| Formula | Space group | Theory | Lattice thermal conductivity in HSE06 at 300 K in the best direction [W/(m K)] |
|---|---|---|---|
| BaZr(BO3)2 | R-3c | HSE06 hybrid DFT | 2.46 |